DFT results

Formula; Symmetry; Theory; Result
rock-salt yttrium monoselenide; Fm-3m; GGA-PBEsol; "cell volume 184.3 Å³; number of atoms in the cell 8"
WInN3; R3c; SevenNet-0 (machine-learned potential); "cell volume (hexagonal axes, Z = 6) 366.3 Å³; volume per atom 12.21 Å³"
sodium triniobate; Pccm; r²SCAN; "cell volume 260.4 Å³; number of atoms in the cell 24"
Na2S; Pnma; r²SCAN; "cell volume 253.6 Å³; number of formula units Z 4"
Mn3Zr3N; Fd-3m; r²SCAN; "cell volume 1799 Å³; number of formula units Z 16"
Tl4Ho5; P63/mcm; GGA-PBEsol; "cell volume 473.0 Å³; number of atoms in the cell 18"
CrCu2KCl8; P-1; r2SCAN+U+rVV10; cell volume (12 atoms) 288.1 Å³
LaTeSe2O; P4/nmm; MACE-MPA-0 (machine-learned potential); "cell volume 240.8 Å³; number of atoms in the cell 10"
UTaO5F; P-1; r2SCAN+rVV10; "cell volume 462.1 Å³; number of atoms in the cell 32; volume per atom 14.44 Å³"
InPdHfMg; F-43m; rSCAN; "cell volume 303.6 Å³; number of formula units Z 4"
copper(II) hexafluorotitanate; P-1; r2SCAN+U+rVV10; "cell volume 96.08 Å³; number of atoms in the cell 8; volume per atom 12.01 Å³"
LaY; P-6m2; LDA; "cell volume 62.84 Å³; number of formula units Z 1"
Mg2PbO4; P4122; HSE; cell volume (28 atoms) 340.5 Å³
MoTiSi2; Pmmm; PW91; cell volume (Z = 1) 58.00 Å³
Rh2NbMn; P4/mmm; GGA-PBEsol; "cell volume 172.1 Å³; number of atoms in the cell 12; volume per atom 14.34 Å³"
AlBe2MgP3; P63; r²SCAN; "cell volume 679.6 Å³; number of atoms in the cell 42; volume per atom 16.18 Å³"